Simulation summary

## La1 Ni1 Y1 (No. 11)
r2SCAN results
lanthanum electric field gradient (V$_{zz}$): 3.31 ×10²¹ V/m²
La quadrupolar asymmetry parameter η$_Q$: 0.52
La quadrupolar coupling constant C$_Q$ (absolute value): 16.5 MHz
highest La NQR frequency: 3.43 MHz
yttrium electric field gradient (V$_{zz}$): 4.19 ×10²¹ V/m²
Y quadrupolar asymmetry parameter η$_Q$: 0.93

## Br1 H1 O1 Sr1 (No. 186), (11$\bar{2}$0) slab, 6.2 Å film
r2SCAN results
calculated smallest direct gap: 4.657 eV

## Cr1 Ir2 V1 (No. 123)
r2SCAN results
remark: metallic, and in good metals electrons carry most of the heat
bulk/shear modulus ratio: 1.84
longitudinal sound velocity: 5.56 km s⁻¹
transverse acoustic velocity: 3.12 km s⁻¹
mean sound velocity v$_m$: 3.48 km s⁻¹
T$_D$: 433 K
minimal lattice thermal conductivity (k$_{min}$): 1.2 W/(m K)

## Al1 La2 Se5 (No. 1)
r2SCAN+rVV10 results
calculated energy band gap: 0.91 eV

## Ca2Pd5Ga2Al (P4/mbm)
r2SCAN results
unscreened plasma frequency: 3.94 eV
RMS Fermi velocity: 5.64 ×10⁵ m/s
ρ$_{0λ}$ product: 19.3 ×10⁻¹⁶ Ω m²
smallest intraband plasma frequency: 3.65 eV
max. plasma freq.: 4.47 eV
ρλ along the most favorable axis: 15.9 ×10⁻¹⁶ Ω m²

## Al7 As1 Cd1 Mn12 O48 Si11 (No. 1)
r2SCAN+U results
density: 4.36 g/cm^3
energy relative to the most stable decomposition products: 24 meV/atom

## Cu1 O1 Sc3 (No. 63), at 1.5 GPa
r2SCAN results
near-Fermi-level density of states (DOS, window half-width ≈ 0.2 eV): 0.828 states/eV per atom

## Ca2 O4 Sn1 (No. 139)
PBEsol results
lowest optical phonon frequency at Γ (imaginary shown as negative): -98.35 cm^-1